Computed values

| crystal | symmetry | method | result |
|---|---|---|---|
| PtPdTe4 | P21/c | SevenNet-l3i5 (machine-learned potential) | unit-cell volume (12 atoms) 301.7 Å³ |
| B4N2PAs | P3m1 | r²SCAN+SOC | unit-cell volume (Z = 1) 73.80 Å³; volume per atom 9.225 Å³ |
| Ca4H5Si3B5O20 | P1 | r²SCAN | unit-cell volume (37 atoms) 345.2 Å³ |
| InNiSn | F-43m | r²SCAN+rVV10 | unit-cell volume (12 atoms) 232.2 Å³ |
| PbSi3 | C2/m | PET-OMat-S (machine-learned potential) | unit-cell volume 396.7 Å³; number of atoms in the cell 16; volume per atom 24.79 Å³ |
| LaCu2Ge2 | I4/mmm | HISS | unit-cell volume (Z = 2) 181.1 Å³; volume per atom 18.11 Å³ |
| Ti4N3 | I4/mmm | rev-vdW-DF2 | unit-cell volume (Z = 2) 150.3 Å³ |
| HfZrTi2W8 | P3m1 | PET-OMat-S (machine-learned potential) | unit-cell volume 215.9 Å³; number of formula units Z 1 |
| LuCuTe2 | R3m | r²SCAN+rVV10 | unit-cell volume (hexagonal axes, 12 atoms) 332.4 Å³ |
| MnCl2 | C2/m | rVV10 | unit-cell volume 136.1 Å³; number of formula units Z 2 |
| Rh3PtSi2 | Pmc21 | r²SCAN | unit-cell volume 162.0 Å³; number of formula units Z 2 |
| ThU3Re8 | Cm | r²SCAN | unit-cell volume (24 atoms) 447.4 Å³ |
| VNbN2 | Pmm2 | PET-OMAD-S (machine-learned potential) | unit-cell volume (4 atoms) 38.26 Å³ |
| HfONH | Pnma | r²SCAN+D4 | unit-cell volume (16 atoms) 149.0 Å³; volume per atom 9.310 Å³ |
| Cu3AgCd2I8 | C2 | GGA-PBEsol | unit-cell volume 920.0 Å³; number of formula units Z 2 |
| TiRu7 | Fm-3m | SOGGA | unit-cell volume (32 atoms) 429.9 Å³ |